Simulation summary

Formula & Symmetry & Functional & Result \\
\hline
AlPSe3 & No. 12 & r²SCAN+rVV10 shifted to the HSE06 gap & refractive index at long wavelengths 2.55; electronic permittivity 6.52; refractive index at 589 nm 2.75; birefringence at long wavelengths 0.377; birefringence at 589 nm 0.510; onset of direct absorption at 1 per μm 1.66 eV \\
La2ZnIrO6 & No. 148 & r²SCAN shifted to the HSE06 gap & refractive index at long wavelengths 2.64; electronic permittivity 6.97; birefringence at long wavelengths 0.303; birefringence at 589 nm 0.922; onset of direct absorption at 1 per μm 1.43 eV \\